Calculated properties

* Al4SeS5 (Cm): LDA calculated E_gap 2.22 eV
* Sc3Au4Zn2Ga2 (P-3m1): r²SCAN Sc 3d contribution to N(EF) in states per eV per Sc atom 0.81, Au 5d contribution to N(EF) in states per eV per Au atom 0.074, Zn 3d contribution to N(EF) in states per eV per Zn atom 0.005, Ga 4s contribution to N(EF) in states per eV per Ga atom 0.013, Ga 4p contribution to N(EF) in states per eV per Ga atom 0.35